crystal	space group	theory	remark	energy difference ΔE with respect to the R3m phase [meV per atom]
rhombohedral germanium(II) telluride	R-3m, rhombohedral	HSE06	doubtful: it includes the strain energy of another functional's geometry	-7.80